SrPdH4 in Immm, No. 71, applied [001]–[100] shear of +1.5% | r²SCAN+rVV10 | E_strain 0.096 meV per atom | shear stress σ_s 0.170 GPa
BaPd2Sb2 in I4/mmm, No. 139, uniaxial strain ∥ [100]: +2.4% | PET-MAD-S 1.6 (machine-learned potential) | E_strain 3.988 meV per atom | tension-positive uniaxial stress 2.079 GPa
CaGa4O7 in C2/c, No. 15, uniaxial strain ∥ [100]: +0.8% | r²SCAN | E_strain 0.249 meV per atom | tension-positive uniaxial stress 0.845 GPa
Rb2AuCuSe2 in C2/m, No. 12, uniaxial strain ∥ [001]: -1% | LDA | E_strain 0.560 meV per atom | tension-positive uniaxial stress -0.591 GPa
Ca2CdIBr5 in Cm, No. 8, uniaxial strain ∥ [010]: +2.4% | r²SCAN+D3(BJ) | E_strain 2.069 meV per atom | tension-positive uniaxial stress 0.848 GPa
GaAl2As3 in I-4m2, No. 119, ε = +2% along [001], all other strain components zero | PET-MAD-S 1.6 (machine-learned potential) | E_strain 2.950 meV per atom | tension-positive uniaxial stress 2.046 GPa
Mn2C in Pnnm, No. 58, uniaxial strain ∥ [010]: -0.8% | PBEsol | E_strain 0.363 meV per atom | tension-positive uniaxial stress -1.736 GPa
ordered Sn0.8Ge0.2Te in I4/mmm, No. 139, uniaxial strain ∥ [001]: -1.5% | r²SCAN | E_strain 3.112 meV per atom | tension-positive uniaxial stress -2.094 GPa
tetragonal YNbO4 in I41/a, +1.5% uniaxial strain along [001] | r²SCAN | E_strain 1.609 meV per atom | tension-positive uniaxial stress 2.755 GPa
KAg3ZrSe4 in P-43m, No. 215, uniaxial strain ∥ [110]: +0.8% | LDA | E_strain -0.021 meV per atom | tension-positive uniaxial stress -0.032 GPa
In2AlN3 in P-3m1, No. 164, under biaxial strain of -2.4% in the (0001) plane | SG4 | E_strain 19.76 meV per atom | mean in-plane stress σ_∥ (positive = tensile) -12.14 GPa
ordered Ge0.75Si0.25 in P3m1, No. 156, under biaxial strain of +1% in the (0001) plane | PET-OMat-S (machine-learned potential) | E_strain 2.295 meV per atom | mean in-plane stress σ_∥ (positive = tensile) 1.579 GPa
Ge-III, +3% equibiaxial strain in (001), other strain components zero | LDA | E_strain 19.16 meV per atom | mean in-plane stress σ_∥ (positive = tensile) 4.877 GPa
PoGa2S4 in I4/m, +2.4% biaxial strain in the (001) plane | vdW-DF-cx | E_strain 3.245 meV per atom | mean in-plane stress σ_∥ (positive = tensile) 1.023 GPa
ordered MgS0.8Te0.2 in I-4m2, No. 119, under biaxial strain of -1% in the (001) plane | r²SCAN | E_strain 0.745 meV per atom | mean in-plane stress σ_∥ (positive = tensile) -0.492 GPa
InAl2N3 in P-3m1, No. 164, uniaxial strain ∥ [11-20]: +0.8% | optB88-vdW | E_strain 0.663 meV per atom | tension-positive uniaxial stress 2.803 GPa
Hf3PtS3Se5 in P3m1, No. 156, under biaxial strain of -2% in the (0001) plane | r²SCAN+rVV10 | E_strain 10.24 meV per atom | mean in-plane stress σ_∥ (positive = tensile) -3.630 GPa
TiNbNi2Zn2 in P-3m1, +2% uniaxial strain along [1-100], other dimensions held | PET-OMat-S (machine-learned potential) | E_strain 4.152 meV per atom | tension-positive uniaxial stress 4.699 GPa
YSF in Pnma, No. 62, under biaxial strain of -1% in the (001) plane | r²SCAN+D3(BJ) | E_strain 1.506 meV per atom | mean in-plane stress σ_∥ (positive = tensile) -1.235 GPa
ordered MgSe0.5Te0.5 in P4/mmm, No. 123, applied [100]–[001] shear of +3.38% | MS2 | E_strain 3.081 meV per atom | shear stress σ_s 1.254 GPa
In4Al2P3Sb3 in P3m1, No. 156, uniaxial strain ∥ [11-20]: +1.6% | PBEsol | E_strain 1.398 meV per atom | tension-positive uniaxial stress 1.092 GPa
CdGeAsSb in Cc, No. 9, under biaxial strain of +1% in the (100) plane | PBEsol | E_strain 1.779 meV per atom | mean in-plane stress σ_∥ (positive = tensile) 1.014 GPa
Mg2HgZnTe4 in Pmm2, No. 25, under biaxial strain of -0.8% in the (100) plane | PBEsol | E_strain 0.879 meV per atom | mean in-plane stress σ_∥ (positive = tensile) -0.547 GPa
WO3 in P4/nmm, +4.5% shear strain between [100] and [001] | vdW-DF3-opt2 | E_strain 5.140 meV per atom | shear stress σ_s 2.602 GPa
TaCo in Pm-3m, No. 221, under biaxial strain of -1% in the (001) plane | PET-OMat-S (machine-learned potential) (remark: not the ground state) | E_strain 1.196 meV per atom | mean in-plane stress σ_∥ (positive = tensile) -1.387 GPa
Pd7Ge in Fm-3m, +2.4% biaxial strain in the (001) plane, other dimensions held | PET-OMat-S (machine-learned potential) | E_strain 15.99 meV per atom | mean in-plane stress σ_∥ (positive = tensile) 6.467 GPa
HfTiGe2O8 in I-4, No. 82, under biaxial strain of +1.6% in the (001) plane | PET-MAD-S 1.6 (machine-learned potential) | E_strain 7.623 meV per atom | mean in-plane stress σ_∥ (positive = tensile) 7.538 GPa
MgGa2SiN4 in I-42m, +1.5% biaxial strain in the (001) plane | PET-MAD-S 1.6 (machine-learned potential) | E_strain 3.520 meV per atom | mean in-plane stress σ_∥ (positive = tensile) 3.362 GPa
Nb5B6 in Cmmm, No. 65, under biaxial strain of -2.4% in the (100) plane | PET-OMAD-S (machine-learned potential) | E_strain 21.11 meV per atom | mean in-plane stress σ_∥ (positive = tensile) -13.91 GPa
HfRhP in Pnma, +3% biaxial strain in the (001) plane | HSE06 | E_strain 30.83 meV per atom | mean in-plane stress σ_∥ (positive = tensile) 10.51 GPa
LaTiTaO6 in P-31c, No. 163, under biaxial strain of +0.5% in the (0001) plane | r²SCAN | E_strain 0.668 meV per atom | mean in-plane stress σ_∥ (positive = tensile) 1.576 GPa
CaEuFe4Si4 in Cmmm, -3% biaxial strain in the (010) plane | r²SCAN (remark: doubtful) | E_strain 18.31 meV per atom | mean in-plane stress σ_∥ (positive = tensile) -6.493 GPa